Computed values

orthorhombic sodium aurate in No. 63 / the Bethe-Salpeter equation for an X-ray absorption spectrum (on r2SCAN's bands) / BSE absorption cross-section at the first O K-edge peak: 3.53 Mb